Compound & Space group & Method & Remark & Result \\
\hline
rock-salt YSb & Fm-3m & vdW-DF2 & - & unit cell volume (Z = 4) 257.3 Å³; volume per atom 32.16 Å³ \\
titanium dioxide (TiO2) & P6222, No. 180 & PBE & - & unit cell volume 181.1 Å³; number of formula units Z 3 \\
EuMg2Sb2 & P-3m1, No. 164 & HSE06+D3 & - & unit cell volume (5 atoms) 139.9 Å³; volume per atom 27.98 Å³ \\
RhZr & Pm-3m, No. 221 & HSE12s & - & unit cell volume 34.81 Å³; number of formula units Z 1 \\
Ti3Fe2Zn & P4/mmm & HSEsol & - & unit cell volume (6 atoms) 78.52 Å³; volume per atom 13.09 Å³ \\
Y2NiIrIn4 & Amm2, No. 38 & r²SCAN & - & unit cell volume 339.4 Å³; number of atoms in the cell 16; volume per atom 21.21 Å³ \\
niobium pentafluoride (NbF5) & I4/m, No. 87 & PBE+D3(BJ) & - & unit cell volume 181.9 Å³; number of atoms in the cell 12 \\
TaNbO4 & P21/c, No. 14 & PBEsol & - & unit cell volume 140.0 Å³; number of formula units Z 2 \\
hexagonal GaTe & P63/mmc & PBE+D3(BJ) & - & unit cell volume (Z = 4) 239.3 Å³ \\
NaInP2S7 & C2, No. 5 & r²SCAN & - & unit cell volume 566.9 Å³; number of atoms in the cell 22; volume per atom 25.77 Å³ \\
CdTi2Si & R-3m & r²SCAN & - & unit cell volume (hexagonal axes) 223.7 Å³; number of formula units Z 3 \\
CaMnF6 & C2/m, No. 12 & r²SCAN+rVV10 & doubtful: it relaxed to a cell whose proportions differ from the given one's by over 8% & unit cell volume (16 atoms) 230.6 Å³ \\
Ni3V2O8 & P21/c & HSE06 & - & unit cell volume (26 atoms) 296.9 Å³ \\
M'-lutetium tantalate & - & MACE-MPA-0 (machine-learned potential) & doubtful: it relaxed to a cell whose proportions differ from the given one's by over 8% & unit cell volume (Z = 2) 151.5 Å³; volume per atom 12.63 Å³ \\
RbCaSb & P4/nmm, No. 129 & r²SCAN+rVV10 & - & unit cell volume 241.7 Å³; number of atoms in the cell 6 \\
face-centered cubic tantalum & - & LDA & - & unit cell volume (4 atoms) 70.95 Å³ \\
Ge3Si & Pmn21, No. 31 & LDA & - & unit cell volume 169.3 Å³; number of formula units Z 2 \\
LiBa2CuAs2 & P-6m2 & PBEsol0 & - & unit cell volume (6 atoms) 151.5 Å³; volume per atom 25.25 Å³ \\
SrSbH & R3m & PBEsol & - & unit cell volume (hexagonal axes, Z = 3) 226.4 Å³ \\
Y2PtP & Amm2, No. 38 & vdW-DF2 & - & unit cell volume 188.3 Å³; number of atoms in the cell 8 \\
CuScBr4 & C2/m, No. 12 & LDA & - & unit cell volume 292.4 Å³; number of formula units Z 2 \\
Ni2TlSe2 & I4/mmm, No. 139 & PBE & - & unit cell volume 206.3 Å³; number of atoms in the cell 10 \\
MoAl2 & I4/mmm, No. 139 & PET-OMat-S (machine-learned potential) & - & unit cell volume (6 atoms) 92.46 Å³; volume per atom 15.41 Å³ \\
indium monosulfide (InS) & R3m, No. 160 & PBE+D3(BJ) & - & unit cell volume (hexagonal axes) 314.2 Å³; number of formula units Z 6 \\